TaCoNiPt [Pmmm] by r²SCAN → unsigned quadrupole coupling constant (QCC) of Co 25.0 MHz, highest Co NQR frequency 5.35 MHz, nickel electric field gradient (V$_{zz}$) -2.33 ×10²¹ V/m², EFG asymmetry parameter η at the Ni site 0.90, unsigned quadrupole coupling constant (QCC) of Ni 9.12 MHz, highest Ni NQR frequency 5.14 MHz
LiScHfS$_4$ [Imma] by r2SCAN shifted to the HSE06 gap → calculated offset of the absorption onset above the band gap 0.21 eV, direct optical absorption onset E$_{onset}$ at 10 μm⁻¹ 3.20 eV, direct absorption coefficient at 589 nm 0.00 per μm, theoretical maximum power conversion efficiency of a 0.5 μm thick solar cell from direct absorption 14.2 %
Sr$_3$Ni$_2$Ga$_3$ [C2/m], (001) facet, without spin polarization by r²SCAN → surface energy per unit area 0.68 J/m2
hexagonal Laves phase MgIr$_2$, (10-10) facet, 13.4 Å thick layer by r2SCAN+SOC (remark: doubtful: it includes the strain energy of another functional's geometry) → surface energy per unit area 2.00 J/m2
CsHS [P21/m], -0.5% biaxial strain in the (010) plane by PBEsol → calculated energy band gap 3.12 eV
Rb$_4$La$_3$CeO$_8$ [R-3m] by r2SCAN+U shifted to the HSE06 gap → long-wavelength limit of the optical refractive index n$_∞$ 1.83, electronic dielectric constant 3.36, 589 nm refractive index 1.87, long-wavelength birefringence 0.076, optical birefringence at 589 nm 0.079, direct optical absorption onset E$_{onset}$ at 1 μm⁻¹ 3.58 eV
CaScF$_5$ [C2/c] by r2SCAN shifted to the HSE06 gap → long-wavelength limit of the optical refractive index n$_∞$ 1.43, electronic dielectric constant 2.03, 589 nm refractive index 1.43, long-wavelength birefringence 0.040, optical birefringence at 589 nm 0.042, reciprocal dispersive power 86
NiAs-type CoSb by r²SCAN → imaginary part of the interband dielectric function at 0.5 eV 63, imaginary part of the interband dielectric function at 0.75 eV 52, imaginary part of the interband dielectric function at 1 eV 40, imaginary part of the interband dielectric function at 1.25 eV 28, imaginary part of the interband dielectric function at 1.5 eV 22, imaginary part of the interband dielectric function at 2 eV 14
Lu5NiPb3 [P63/mcm] by r²SCAN → n(Lu 5d) per atom summed over filled states 2.1, occupied Lu 5d band center relative to the Fermi level -2.29 eV, n(Lu 4f) per atom summed over filled states 14, occupied Lu 4f band center relative to the Fermi level -5.46 eV, n(Ni 3d) per atom summed over filled states 8.9, occupied Ni 3d band center relative to the Fermi level -2.15 eV
Co2CuGe [I4/mmm] by r²SCAN → ħω_p 3.44 eV, square root of the mean-square Fermi velocity 2.65 ×10⁵ m/s, resistivity–mean free path product (ρλ) 13.0 ×10⁻¹⁶ Ω m², ω$_p$,min 3.13 eV, maximum plasma frequency 3.59 eV, figure of merit ρλ along the optimal transport axis 11.2 ×10⁻¹⁶ Ω m²
BiTa7O19 [P-6c2], Ni on Ta's site, site 2c at 1/3 2/3 0, in the growth that favours it most by r2SCAN with HSE06 band edges (remark: further charges may be stable) → formation energy (E$_F$ = E$_g$/2) 1.26 eV
Tb$_2$OS$_2$ [P2$_1$/c] by r²SCAN → energy separation ΔE to the next valence band 0.12 eV
Rb2Tl3PuO6 [C2/m] by HSE06 → calculated lowest direct bandgap 2.09 eV
ZnWO$_4$ [C2/c] by r2SCAN+rVV10 → stiffness coefficient c$_{46}$ -2.2 GPa
LaYCuSi3 [Fmmm] by r²SCAN → avg. Bader vol. (La) 21.7 Å^3, avg. Bader vol. (Y) 16.5 Å^3, avg. Bader vol. (Cu) 17.5 Å^3, avg. Bader vol. (Si) 21.7 Å^3
Mg$_8$Ag$_2$In [C2/m] by r²SCAN → Mg–Ag nearest-neighbor distance 2.70 Å, Mg–In nearest-neighbor distance 2.96 Å